Calculated properties

ordered W0.5Mo0.5S2 (space group P-6m2, hexagonal), Re(Mo) center by r²SCAN+rVV10 with HSE06 band edges => luminescence band width at 300 K for capture of a hole by the defect with charge 0 0.24 eV
Ni6GaGe2Sb (space group Pmc21) by r2SCAN => B_0 160 GPa
C15 TaCr2 by PBEsol with spin–orbit coupling => resistivity temperature coefficient α at 300 K 0.38 % per K, electrical resistivity at 77 K 5.9 μΩ-cm, 8 nm wire resistivity at 300 K along the best of three axes 66 μΩ-cm, electronic mean free path λ at T = 300 K weighted by contribution to the current 2.5 nm, transport relaxation time τ_tr (Drude model, 300 K) 6.9 fs, carrier thermal conductivity at 300 K according to the Wiedemann–Franz law 14 W m⁻¹ K⁻¹
Y3ScAs4 (space group P2/c) by r2SCAN => principal component of the electric field gradient at the scandium site -0.05 ×10²¹ V/m², asymmetry parameter of the electric field gradient at Sc 0.00, size of the Sc NMR quadrupolar coupling C_Q 0.249 MHz, position of the highest-frequency peak in the scandium NQR spectrum 0.053 MHz
Ca5Ga6O14 (space group Cmc2_1, orthorhombic) by derived from HSE06, and from the study of self-trapping (r²SCAN, with the carrier's self-interaction removed), with any spin-orbit correction => theoretical energy gap, corrected for any spin-orbit coupling, minus the depth of the self-trapped hole (STH) state measured from the VBM 2.39 eV
TaNbMo (space group Fmm2) by r2SCAN => theoretical electronic band gap 0.00 eV
BaCa2Ag9 (space group R-3m) by r2SCAN => plasma frequency 3.86 eV, root-mean-square Fermi velocity 5.88 ×10⁵ m/s, ρ_0λ product 22.3 ×10⁻¹⁶ Ω m², minimum unscreened plasma frequency 3.52 eV, largest principal value of ω_p 4.46 eV, electrical resistivity times electron mean free path (ρ·λ) for transport along the best axis 18.2 ×10⁻¹⁶ Ω m²
EuO2 (space group C2/m, monoclinic) by HSE06 => theoretical minimum vertical gap between the valence and conduction bands 3.35 eV
Ca2LaBiO6 (space group C2/m) by HSE06 => theoretical minimum direct energy gap 3.284 eV
amorphous Al50B50 oxide by r2SCAN (remark: a learned potential made the glass) => static dielectric constant 6.185
Mg (0001)/RbTmO2 (10-14) by r²SCAN+rVV10 => shortest interatomic distance across the interface 2.01 Å, interface dipole 2.91 eV
LaCu3 (space group R-3m, rhombohedral) by r2SCAN => formation energy -0.14 eV per atom
Cu12Zn3Sn (space group P4/mmm, tetragonal), under an applied pressure of 4 GPa by MACE-MPA-0 (machine-learned potential) => V/N 12.6 Å³/atom
K2ZnPt2O6 (space group C2/m, monoclinic) by HSE06 => theoretical minimum vertical gap between the valence and conduction bands 3.79 eV, theoretical band-gap energy (incl. SOC) 3.62 eV, theoretical minimum vertical band gap in the presence of SOC 3.78 eV
Sc3InS6 (space group R3, rhombohedral), Sc(In) center by r²SCAN with HSE06 band edges (remark: further charges may be stable) => trap level E_t − E_v (2+/0) 0.10 eV, trap depth E_c − E_t (2+/0) 2.31 eV
β-TeO2 (space group Pbca), electrons by HSE06 with spin–orbit coupling => S at carrier concentration 1e+18 cm⁻³ and T = 600 K -638 μV K⁻¹, S at carrier concentration 1e+19 cm⁻³ and T = 600 K -441 μV K⁻¹, S at carrier concentration 1e+20 cm⁻³ and T = 600 K -251 μV K⁻¹, S at carrier concentration 1e+21 cm⁻³ and T = 600 K -94 μV K⁻¹
Sr2PbHfO6 (space group P2_1/c, monoclinic) by r2SCAN => ΔE_hull 6 meV/atom, cohesive energy E_c 5.77 eV per atom, calculated density 7.72 g/cc, SOC-corrected formation energy -2.761 eV per atom
FeIrAl2 (space group Fm-3m, cubic) by r2SCAN => calculated density 9.87 g/cc, cohesive energy E_c 5.38 eV per atom, density of states at the Fermi energy 0.572 per eV per atom
Sr2Ca2AsS2Cl (space group Imm2) by r2SCAN => static k value 12.9
LiBaBi (space group P6_3/mmc, hexagonal), temperature: 300 K by r²SCAN+rVV10 => κ_lat 3.2 W m⁻¹ K⁻¹, isotopically pure κ_ph 3.2 W m⁻¹ K⁻¹, phonon thermal conductivity for a grain size of 100 nm 2.3 W m⁻¹ K⁻¹, lattice thermal diffusivity 2.7 mm²/s, isochoric volumetric heat capacity 1.19 MJ/(m³ K), heat-capacity-weighted anharmonic phonon linewidth as a percentage of frequency 0.90
Sc3Au4Al2 (space group C2/m, monoclinic) by r2SCAN => Sc 3d contribution to N(E_F) in states per eV per Sc atom 0.73, Au 5d contribution to N(E_F) in states per eV per Au atom 0.072, Al 3p contribution to N(E_F) in states per eV per Al atom 0.38
Cs2ZrBr4Cl2 (space group C2/m, monoclinic) by r²SCAN+rVV10 => principal component of the electric field gradient at the cesium site -1.33 ×10²¹ V/m², asymmetry parameter of the electric field gradient at Cs 0.83, size of the Cs NMR quadrupolar coupling C_Q 0.110 MHz, position of the highest-frequency peak in the cesium NQR spectrum 0.022 MHz, principal component of the electric field gradient at the zirconium site -4.27 ×10²¹ V/m², asymmetry parameter of the electric field gradient at Zr 0.02
B3 aluminum phosphide, Al(i) center by r²SCAN with HSE06 band edges => number of unpaired electrons in the +3 charge state 0.00, number of unpaired electrons in the +2 charge state 1, number of unpaired electrons in the +1 charge state 0.00
BeZnGe2As4 (space group I-42m, tetragonal), temperature: 300 K by r2SCAN => phonon frequency below which 50% of the heat is carried 53 cm⁻¹, phonon frequency below which 90% of the heat is carried 110 cm⁻¹
BaY2Te4 (space group Pnma, orthorhombic), v(Ba) center by r²SCAN+rVV10 with HSE06 band edges (remark: further charges may be stable) => number of unpaired electrons in the -1 charge state 1, number of unpaired electrons in the -2 charge state 0.00
MoNi2Ir (space group Pnma, orthorhombic) by r2SCAN => principal component of the electric field gradient at the molybdenum site 3.20 ×10²¹ V/m², asymmetry parameter of the electric field gradient at Mo 0.53, size of the Mo NMR quadrupolar coupling C_Q 1.70 MHz, position of the highest-frequency peak in the molybdenum NQR spectrum 0.487 MHz
YScAl2N4 (space group R3m) by HSE06 => theoretical minimum direct energy gap 2.305 eV
KCdCrBr6 (space group P312, trigonal) by PBEsol+SOC => theoretical electronic band gap 1.54 eV
CuPtPSe2 (space group Cmc21) by r2SCAN => stiffness matrix element C44 23.4 GPa, stiffness matrix element C55 47.4 GPa, stiffness matrix element C66 47.5 GPa
(010) La2ScRhO6 surface (space group P2_1/c, monoclinic), 2 O termination above La, from the bulk band edges by r2SCAN => surface ionization energy 4.75 eV
PbTeO3 (space group P41), F on O's site, site 4a at 0.12 0.48 0.6 by HSE06 => trap level E_t − E_v (1+/1−) 3.01 eV, trap depth E_c − E_t (1+/1−) 0.81 eV
(001) CaY2Te2Se2 surface (space group P2/m, monoclinic), half a plane of Ca termination above Te, from the bulk band edges by HSE06 => surface electron affinity (EA) 2.05 eV